r2SCAN run on ErPSe4 in P-1 (remark: 4f moments left out) finished: net magnetic moment = 0.00 μB/formula unit
r2SCAN+rVV10 run on Ir2Sb2TeS in P21 finished: net magnetic moment = 0.00 μB/formula unit
optB86b-vdW run on hexagonal Tl2S in #194 finished: net magnetic moment = 0.00 μB/formula unit
r2SCAN run on K2ZrTe3 in P21/c finished: net magnetic moment = 0.00 μB/formula unit
r2SCAN+rVV10 run on orthorhombic RbInSiS4 in #23 finished: net magnetic moment = 0.00 μB/formula unit
PBE run on monoclinic SrAlBO4 in #9 finished: net magnetic moment = 0.00 μB/formula unit
r2SCAN+U run on Mg2NiO3 in C2/m finished: net magnetic moment = 0.00 μB/formula unit
HSE06 run on hexagonal AgCuGa2O4 in #187 finished: net magnetic moment = 0.00 μB/formula unit
r2SCAN+rVV10 run on rhombohedral PbSnTe2 in #166 finished: net magnetic moment = 0.00 μB/formula unit
PBEsol run on rock salt MnO (remark: in its own antiferromagnetic order) finished: net magnetic moment = 0.00 μB/formula unit
HSE06 run on trigonal AgScSe2 in #164 finished: net magnetic moment = 0.00 μB/formula unit
r2SCAN+rVV10 run on post-perovskite CaPtO3 finished: net magnetic moment = 0.00 μB/formula unit